DFT results

We ran r2SCAN + spin-orbit coupling on HfZr4Fe5 (P4/mmm) and found that its magnetic anisotropy constant is 1.00 MJ/m³ and its magnetic anisotropy energy is 0.20 meV per magnetic atom.
We ran r2SCAN+rVV10 and r2SCAN on Sn3GeS4 (Pm, monoclinic) and found that its electron Frohlich coupling is 0.518, its electron polaron binding is 17 meV, its electron polaron mass is 0.34 m_e, its hole Frohlich coupling is 0.641, its hole polaron binding is 21 meV and its hole polaron mass is 0.50 m_e.
We ran r2SCAN+rVV10 on Ta2O5(110) covered by Ta2Ni(211) and found that its shortest distance across is 2.01 Å and its interface dipole is 0.83 eV.
When intermetallic Nb3Ru (Cmcm, orthorhombic) (under biaxial strain of +2% in the (001) plane) is calculated with r2SCAN+rVV10, the density of states within about 0.2 eV of the Fermi level is 0.564 states/eV per atom.